DFT results

Compound & Symmetry & System & Method & Remark & DFT-r2SCAN energy of side-by-side N$_2$ dissociation products [eV] \\
\hline
Hf2Ni2Sn & P42/mnm & (101) surface & DFT (r2SCAN) & on (101), next to Hf, Ni and Sn & -2.79 \\